DFT results

Formula; Space group; Method; Remark; Result
Ti; No. 225; DFT (PBEsol); -; "unit cell volume 67.07 Å³; number of atoms in the cell 4"
Y2SbO5; No. 14; r²SCAN+rVV10; -; "volume of the unit cell 871.7 Å³; number of atoms in the cell 64"
SrPmAl3O7; Cmm2; r2SCAN meta-GGA; -; "unit cell volume 635.0 Å³; number of formula units Z 4"
Sn5S4Se; No. 139; r2SCAN meta-GGA; -; "unit cell volume 500.8 Å³; number of formula units Z 2; volume per atom 25.04 Å³"
Ta3NbW2Zn2; I4mm; PET-OMat-S (machine-learned potential); -; cell volume V (16 atoms) 267.8 Å³
Co4Cr16O39; No. 25; r²SCAN+U; -; conventional cell volume (59 atoms) 560.5 Å³
Ni3MnO6; R3; r²SCAN+U; -; cell volume V (hexagonal axes, 30 atoms) 278.4 Å³
Ga3AsSb2; P3m1; PET-OMat-S (machine-learned potential); -; "cell volume V (6 atoms) 167.7 Å³; volume per atom 27.95 Å³"
SrLi2S2; No. 141; r2SCAN meta-GGA; -; "cell volume V 456.5 Å³; number of atoms in the cell 20; volume per atom 22.82 Å³"
Pd3Sb2; No. 72; DFT (PBEsol); -; "cell volume (Z = 4) 372.3 Å³; volume per atom 18.61 Å³"
FeNiC2O6; R-3; DFT (PBE); not the ground state; "conventional cell volume (hexagonal axes) 286.7 Å³; number of formula units Z 3"
ScGaMgO4; No. 160; MACE-MPA-0 (machine-learned potential); -; "volume of the unit cell (hexagonal axes, Z = 3) 243.7 Å³; volume per atom 11.61 Å³"